First-principles data

Calculations on monoclinic C5N3Ti16 (space group No. 8) with r2SCAN yield a K0 of 166 GPa.
Calculations on a Fm-3m Cu(110)/Fd-3m La2Zr2O7(110) junction with r2SCAN+rVV10 (remark: this method failed a lab check: work of separation) yield an interfacial work of separation of 0.92 J m⁻².
With r2SCAN+rVV10, we obtain for C24H22Br6N4O2Pt (space group P-1) an elastic constant C45 of -2.3 GPa, an elastic constant C46 of 3.2 GPa and an elastic constant C56 of -2.4 GPa.
With r2SCAN+SOC, we obtain for electron transport in half-Heusler CoNbSn (remark: The undoped crystal's own electrons and holes change the coefficient by 10 μV/K or more up to 10¹⁹ per cm³ at 900 K, and the second set's often at heavier doping and lower temperature too. Those values hang on the gap, and on giving electrons and holes the same relaxation time. HSE06 gives these bands a gap of 1.41 eV) a thermoelectric power at 600 K and a carrier density of 1e+18 cm⁻³ of -742 uV/K, a thermoelectric power at 600 K and a carrier density of 1e+19 cm⁻³ of -544 uV/K, a thermoelectric power at 600 K and a carrier density of 1e+20 cm⁻³ of -348 uV/K and a thermoelectric power at 600 K and a carrier density of 1e+21 cm⁻³ of -170 uV/K.
With PBEsol, we obtain for monoclinic CdRb2S4Zn2 (space group No. 12) an elastic Debye temperature θD of 223.8 K.
With r2SCAN with HSE06 band edges, we obtain for a Se-on-S substitution (Se(S)) in orthorhombic S5Th2 (space group No. 60) (defect on 8d at 0.1, 0.4, 0.15, under the growth conditions where it forms most easily) (remark: further charges may be stable) an energy of defect formation with the Fermi level at the gap centre of 0.15 eV.
Calculations on AcMg2NbN4 (space group Pmn21) with r2SCAN yield an E_above_hull of 2 meV atom⁻¹, an E_coh per atom of 5.32 eV/atom, a calculated density of 5.71 g/cc and a DFT+SOC formation energy of -1.252 eV/atom.
Calculations on Hf3Ti5Al (space group P-62c) with r2SCAN yield a G of 62 GPa and an elastic modulus (E) of 157 GPa.
With r2SCAN+rVV10, we obtain for P-3m1 MgO2H2(0001) on Fd-3m Si(100) an interfacial work of separation of 0.261 J m⁻², a minimum interfacial distance of 2.50 angstrom and an interface dipole of -0.555 eV.
With r2SCAN, we obtain for tetragonal AlTi2V (space group No. 123) a minimum titanium–vanadium bond distance d_min of 2.72 angstrom and a minimum titanium–aluminum bond distance d_min of 2.78 angstrom.
With r2SCAN+U, we obtain for Ba2CaMnV2F14 (space group C2/c) an absolute value of the nuclear quadrupole coupling constant of calcium of 3.14 MHz, a highest ν_NQR(Ca) of 0.613 MHz, a Vzz at the Mn nucleus of 5.75 ×10²¹ V/m², an electric field gradient asymmetry η at the manganese nucleus of 0.73, an absolute value of the nuclear quadrupole coupling constant of manganese of 45.9 MHz and a highest ν_NQR(Mn) of 12.7 MHz.
Calculations on C14 Laves phase Cr2Ti (-2.25% (10-10) biaxial strain, out-of-plane dimension fixed) with r2SCAN-L yield a calculated band gap of 0.00 eV.